With HSE06 hybrid DFT, we obtain for In3Cu2Co2Sb3 (space group P3m1) a cell volume of 193.5 Å³ and a number of formula units Z of 1. With r²SCAN+U, we obtain for Li3Cr5O8 (space group Pm) a cell volume of 153.6 Å³, a number of atoms in the cell of 16 and a volume per atom of 9.600 Å³. Calculations on GeSiC2 (space group P-4m2) with DFT (PBE) yield a unit cell volume of 45.39 Å³, a number of formula units Z of 1 and a volume per atom of 11.35 Å³. Calculations on Hf6RuRh (space group I4/mmm) with HSE06 hybrid DFT yield a unit-cell volume (16 atoms) of 315.3 Å³.